{"formula": "C4H5F2NO2", "sg": "P2_1/c", "case": "at 3 GPa", "xc": "r²SCAN+D3(BJ)", "remark": "doubtful", "m_e* [m0]": 3.76}
{"formula": "RbTlCeF6", "sg": "P4_2nm", "xc": "r²SCAN", "per-atom electron population of the occupied Rb(4p) states": 6.0, "Rb 4p-band center vs. VBM (occupied states) [eV]": -7.63, "per-atom electron population of the occupied Tl(6s) states": 1.9, "Tl 6s-band center vs. VBM (occupied states) [eV]": -1.38, "per-atom electron population of the occupied Tl(6p) states": 0.3, "Tl 6p-band center vs. VBM (occupied states) [eV]": -2.55}
{"formula": "TiPtAu2", "sg": "Cmcm", "xc": "LDA", "near-Fermi-level density of states (DOS, window half-width ≈ 0.2 eV) [states/eV per atom]": 0.768}
{"formula": "Mg2Ag5Sn", "sg": "I4/mmm", "xc": "r²SCAN", "formation enthalpy [eV atom⁻¹]": -0.08}
{"formula": "C11H14O4", "sg": "P21", "xc": "r²SCAN+rVV10", "ratio of bulk to shear moduli (K/G)": 2.11, "longitudinal sound velocity [km s⁻¹]": 4.36, "shear wave velocity [km s⁻¹]": 2.35, "Debye sound velocity v_D [km s⁻¹]": 2.63, "Debye temperature (Θ_D) [K]": 389, "amorphous limit of the lattice thermal conductivity [W/mK]": 1.2}
{"formula": "Bi3Sb", "sg": "R3m", "xc": "r²SCAN+rVV10", "(ρλ)_max (worst transport axis) [×10⁻¹⁶ Ω m²]": 194}
{"formula": "1L PtS2 contacted by Ta2Se", "xc": "r²SCAN+rVV10", "unrelaxed work of adhesion [J/m2]": 0.359, "interlayer distance [Å]": 3.18, "WF of the contact [eV]": 3.80, "vacuum level with the sheet relative to that without it [eV]": 0.957}
{"formula": "PdAu4Sn", "sg": "C2/m", "case": "+2.25% biaxial strain in the (010) plane", "xc": "BEEF-vdW", "average volume per atom [Å3/atom]": 19.2}